First-principles data

formula & space group & functional & remark & result \\
\hline
tetragonal strontium titanium oxide & I4/mcm & DFT (r2SCAN) & - & volume of the conventional unit cell (20 atoms) 238.3 Å³; volume per atom 11.92 Å³ \\
tetragonal CuGa$_{2}$O$_{7}$Sr$_{2}$ & P$\bar{4}$2$_{1}$m & DFT (r2SCAN) & - & conventional cell volume (Z = 2) 350.9 Å³ \\
MnRhIr6 & P4/mmm & DFT (r2SCAN) & - & volume of the conventional unit cell 112.1 Å³; number of formula units Z 1 \\
orthorhombic diindium pentatelluride & Cmc2$_{1}$ & rev-vdW-DF2 & - & cell volume V (28 atoms) 972.8 Å³ \\
monoclinic Ge$_{3}$La$_{3}$Ru$_{2}$ & C2/m & DFT (PBEsol) & - & conventional cell volume 360.0 Å³; number of formula units Z 2 \\
Ba3Nb2SnO9 & P-3m1 & DFT (PBEsol) & - & unit cell volume 205.9 Å³; number of atoms in the cell 15 \\
tetragonal BeCd$_{3}$Te$_{4}$ & I$\bar{4}$2m & HSEsol & - & cell volume V 486.7 Å³; number of formula units Z 2; volume per atom 30.42 Å³ \\
hexagonal Mg$_{3}$Ti$_{4}$ & P6/mmm & PET-MAD-S 1.6 (machine-learned potential) & - & unit-cell volume 129.9 Å³; number of atoms in the cell 7; volume per atom 18.56 Å³ \\
cubic CoMo & Pm$\bar{3}$m & SevenNet-0 (machine-learned potential) & not the ground state & unit cell volume 26.81 Å³; number of atoms in the cell 2 \\
monoclinic Ru$_{2}$Si$_{10}$W$_{3}$ & C2/m & DFT (r2SCAN) & - & unit-cell volume 398.0 Å³; number of formula units Z 2 \\
monoclinic Cu$_{5}$(NH$_{3}$)$_{4}$(CN)$_{6}$ & P2$_{1}$/c & r²SCAN+rVV10 & - & cell volume V 686.4 Å³; number of formula units Z 2; volume per atom 10.40 Å³ \\
hexagonal Al$_{2}$Ba & P6/mmm & DFT (r2SCAN) & - & unit cell volume (Z = 1) 95.04 Å³ \\
ReSi2O3(PO4)3 & P-1 & DFT (r2SCAN) & - & unit-cell volume 562.4 Å³; number of formula units Z 2; volume per atom 13.39 Å³ \\
monoclinic O$_{12}$P$_{4}$V & C2/c & r²SCAN+U & - & conventional cell volume 869.7 Å³; number of formula units Z 4; volume per atom 12.79 Å³ \\
monoclinic Hg$_{6}$S$_{2}$SeTe$_{3}$ & C2/m & DFT (r2SCAN) & - & cell volume V (24 atoms) 603.9 Å³ \\
rhombohedral F$_{3}$O$_{4}$PPt$_{3}$ & R3 & vdW-DF-cx & - & unit cell volume (hexagonal axes) 496.7 Å³; number of formula units Z 3; volume per atom 15.05 Å³ \\